Crystal, Space group, Functional, Result
GeSb₄Se₄, "R3̄m, #166", r2SCAN+rVV10, "unit cell volume (hexagonal axes, Z = 3) 757.9 Å³"
AcPb₃, "Cmcm, #63", r2SCAN meta-GGA, unit-cell volume 546.6 Å³; number of formula units Z 4
ZrReFe, Amm2, DFT (PBE), unit-cell volume (24 atoms) 385.9 Å³
KSO₂Br, "Pmmn, #59", r2SCAN+rVV10, conventional cell volume 217.7 Å³; number of atoms in the cell 10
FrAlS₂, "C2/c, #15", r2SCAN+rVV10, conventional cell volume 499.7 Å³; number of formula units Z 4
ZrVZn, "Imm2, #44", r2SCAN meta-GGA, volume of the unit cell 803.5 Å³; number of atoms in the cell 48
BaSrAuBi, "F4̄3m, #216", r2SCAN+rVV10, conventional cell volume 532.3 Å³; number of formula units Z 4
ordered Ta₀.₇₅Nb₀.₂₅S₂, "R3̄m, #166", BEEF-vdW, "unit cell volume (hexagonal axes, 36 atoms) 768.6 Å³"
BAlP2, P-4m2, PET-MAD-S 1.6 (machine-learned potential), cell volume (4 atoms) 63.10 Å³
BeZn₂SSe₂, "P3m1, #156", PET-OMat-S (machine-learned potential), unit cell volume (Z = 1) 122.9 Å³
2H-niobium disulfide, -, rev-vdW-DF2, conventional cell volume 117.1 Å³; number of formula units Z 2
BaSr₃H₄N₄, "Imm2, #44", r2SCAN meta-GGA, volume of the conventional unit cell 380.1 Å³; number of formula units Z 2